Q: What does r2SCAN+rVV10 give for monoclinic C14H10ClN3S2 (space group P21)?
A: The volume is 11 Å³ per atom.

Q: What does HSE06 + spin-orbit coupling give for tetragonal Ga4SnSb2Se (space group I-42m)?
A: The undoped conductivity over relaxation time (a, 300 K) is 7.7e-06 ×10¹⁸ per Ω m s, the undoped conductivity over relaxation time (a, 600 K) is 0.0089 ×10¹⁸ per Ω m s, the undoped conductivity over relaxation time (a, 900 K) is 0.13 ×10¹⁸ per Ω m s, the undoped conductivity over relaxation time (c, 300 K) is 8.9e-06 ×10¹⁸ per Ω m s, the undoped conductivity over relaxation time (c, 600 K) is 0.0098 ×10¹⁸ per Ω m s and the undoped conductivity over relaxation time (c, 900 K) is 0.14 ×10¹⁸ per Ω m s.

Q: What does hybrid DFT (HSE06) give for monoclinic TlPaCl5 (space group C2/c)?
A: The calculated least direct gap is 3.27 eV.

Q: What does hybrid DFT (HSE06) give for the (100) surface plane of orthorhombic Ca6IrAg5 (space group Cmmm) (7.6 Å thin film) (remark: doubtful)?
A: The work function is 2.9 eV.